Calculated properties

r2SCAN+rVV10 predicts that ZrSn6F16 (space group C2/c) has a unit-cell volume (Z = 4) of 1538 Å³ and a volume per atom of 16.72 Å³.